Simulation summary

r2SCAN+rVV10 run on La5Se4Br (space group R-3m) finished: cell volume V (hexagonal axes) = 845.7 Å³, number of formula units Z = 3, volume per atom = 28.19 Å³
CHGNet 0.3.0 (machine-learned potential) run on TaRuO4 (space group Cmmm) finished: volume of the unit cell = 139.2 Å³, number of formula units Z = 2
r2SCAN meta-GGA run on YbGeF6 (space group R-3) finished: unit cell volume (hexagonal axes) = 355.2 Å³, number of atoms in the cell = 24
DFT (PBEsol) run on FeSi-type RuSi (space group P213) finished: cell volume V (Z = 4) = 103.1 Å³